At the r²SCAN level, NbPdBi (I4/mmm) shows a ρλ figure of merit along the worst transport axis of 32.9 ×10⁻¹⁶ Ω m². At the HSE06 level, C6H4O2NCl (P-1) shows a calculated direct band gap of 4.22 eV and a calculated band gap including spin-orbit coupling of 4.08 eV. At the r²SCAN level, ZrTa2C2 (R-3m) (non-spin-polarized) shows a formation energy from the elements of -0.83 eV per atom. At the r²SCAN level, Ge2B2O5 (P1) shows an energy above the hull (EAH) of 100 meV per atom, an E_coh of 5.74 eV per atom and a D_calc of 3.73 g/cm^3. At the r²SCAN level, Ag2MgGeO4 (Pc) (no spin) shows a formation energy from the elements of -1.49 eV per atom. At the r²SCAN level, TaNiSi (Pnma) shows an unscreened plasma energy of the conduction electrons of 2.72 eV, a smallest principal Drude plasma energy ħω_p of 2.33 eV, a lowest plasmon energy of 21.34 eV, an αs (opaque sample) of 48 %, a visible light transmission (VLT) through a 10 nm film of 23 % and a spectral extent of optical hyperbolicity of 0.00 eV. At the r2SCAN+U level, KFe(SO4)2 (P-3) shows an energy above the hull (EAH) of 0.0 meV per atom and a D_calc of 2.95 g/cm^3. Measurements on KFe(SO4)2 (yavapaiite, C2/m) find a density of 2.88 g/cm³. At the r2SCAN+rVV10 shifted to the HSE06 gap level, Tl2Ce2NpS6 (C2/m) shows a n(589 nm, E ⊥ ab) of 2.45, a refractive index along the a axis at 589 nm of 3.97 and a refractive index along the b axis at 589 nm of 3.98. According to HSE06, a vacancy on the platinum sublattice in PtP2O6 (Pmna) (remark: further charges may be stable) has a (-/2-) double acceptor level above the valence band of 1.06 eV and a (-/2-) double acceptor level below the conduction band of 3.33 eV. At the MACE-MPA-0 (machine-learned potential) level, SrYGa8 (C2/m) (remark: doubtful: it relaxed to a cell whose proportions differ from the given one's by over 8%) shows a GH of 18.19 GPa, a polycrystalline Young's modulus (Hill) of 48.28 GPa, a Voigt-Reuss-Hill Poisson ratio ν_VRH of 0.327, a longitudinal sound velocity vl (polycrystalline) of 3.442 km/s, an aggregate shear-wave velocity VS of 1.745 km/s and a θD from elastic constants of 213.1 K. At the r²SCAN level, Ba3IrO7 (P4/mbm) shows an electron occupation of the 5p subshell per barium atom of 5.9, a mean energy of the filled barium 5p states measured from the Fermi level of -11.10 eV, an electron occupation of the 5d subshell per iridium atom of 5.7, a mean energy of the filled iridium 5d states measured from the Fermi level of -6.44 eV, an electron occupation of the 2p subshell per oxygen atom of 5.0 and a mean energy of the filled oxygen 2p states measured from the Fermi level of -2.44 eV. At the r²SCAN level, DyAsSe (Pnma) (at 300 K) shows a median speed of heat-carrying phonons along the lowest-κ direction of 1.6 km/s and a median phonon lifetime (heat-carrying modes, minimum-κ direction) of 12 ps. According to r²SCAN, La2PdGe3 (Imm2) has a mean ε2 over 800–2500 nm (interband only, no Drude term) of 24. At the r2SCAN+U shifted to the HSE06 gap level, hexagonal MnInO3 (P6_3cm) shows a long-wavelength refractive index of 2.15, an electronic dielectric constant of 4.63, an index of refraction at 589 nm of 2.28, an optical anisotropy Δn in the long-wavelength limit of 0.107, a birefringence Δn at 589 nm of 0.064 and a threshold energy for direct absorption of 1 per micrometer of 2.50 eV. According to r2SCAN+rVV10, Rb2KSbSe4 (I-42m) has a calculated direct band gap of 1.85 eV and a calculated band gap including spin-orbit coupling of 1.80 eV. According to r²SCAN, SrRh4P2 (P4_2/mnm) has a volume-normalized absorption cross section of a small nanosphere in water (400–700 nm) of 16 μm²/μm³ and a volume-normalized absorption cross section of a small nanosphere in water (700–1350 nm) of 4.0 μm²/μm³. At the r²SCAN level, Ba2La2Co4O11 (Pmmm) shows an energy above the hull (EAH) of 25 meV per atom, an E_coh of 5.57 eV per atom and a D_calc of 6.65 g/cm^3. At the r2SCAN+rVV10 with HSE06 band edges level, sulfur on the mercury site in ordered Hg0.5Cd0.5S (Pmn2_1) (remark: further charges may be stable) shows a no. of unpaired e⁻ (charge +2) of 0.00, a no. of unpaired e⁻ (charge +1) of 1 and a no. of unpaired e⁻ (charge 0) of 0.00. At the r²SCAN level, Cu2CdSiS2Se2 (C2) shows a formation energy from the elements of -0.56 eV per atom. According to r²SCAN, SiGe(110) covered by Pd2Ge has a γ_int of 0.947 J m-2. According to r2SCAN+U, Ca3Cr2Ti3O12 (Ia-3d) has a minimum titanium–oxygen bond distance d_min of 1.82 angstrom, a minimum chromium–oxygen bond distance d_min of 2.00 angstrom and a minimum calcium–oxygen bond distance d_min of 2.41 angstrom. According to r2SCAN+rVV10, OsOCl2 (Immm) has a largest local spin moment inside an integration sphere of 0.39 μ_B. According to HSE06, BiPaMoO6 (P-31c) has a calculated band-gap energy of 1.58 eV. According to HSE06, In2Se2S (R3m) has a calculated band-gap energy of 1.60 eV. At the r2SCAN+rVV10 level, Ba2H2Se (P-3m1) shows an energy above the hull (EAH) of 40 meV per atom, an E_coh of 3.68 eV per atom and a D_calc of 4.37 g/cm^3. According to r²SCAN, Ag5In3 (Cmmm) has a 450 nm reflectance of 75 %, a 550 nm reflectance of 80 %, a 633 nm reflectance of 82 % and a 650 nm reflectance of 82 %. According to HSE06, BaCaSn (Pnma) has a magnetization M of 0.00 μB per atom. At the r²SCAN level, the 99Ru Mössbauer spectrum of Y4Ru3Zn (P4/mmm) shows a mean isomer shift δ with respect to metallic ruthenium of -0.11 mm/s. According to r²SCAN, HfNi4Ag (F-43m) has a ⟨q_Bader⟩(Hf) of 1.75 e, a ⟨q_Bader⟩(Ni) of -0.36 e and a ⟨q_Bader⟩(Ag) of -0.29 e. At the r²SCAN level, C on Ga's site next to Zn on Ga's site in wurtzite GaN (P63mc) shows a binding energy (positive means attraction) for (C_Ga-Zn_Ga)[+] formed from C_Ga[+] + Zn_Ga[0] of 0.94 eV and a binding energy (positive means attraction) for (C_Ga-Zn_Ga)[0] formed from C_Ga[+] + Zn_Ga[-] of 0.67 eV. According to r²SCAN, IrCu2Zn5 (I4/mmm) has a plasma frequency of 6.57 eV, a vF,rms of 9.27 ×10⁵ m/s, a bulk resistivity × electron mean free path of 10.9 ×10⁻¹⁶ Ω m², a plasma frequency along the direction where it is lowest of 5.10 eV, a largest principal value of ωp of 7.19 eV and a figure of merit ρλ along the optimal transport axis of 9.14 ×10⁻¹⁶ Ω m². At the r2SCAN+rVV10 level, Mn2GeTaSe6 (P312) shows a V/N of 25.3 Å³ per atom.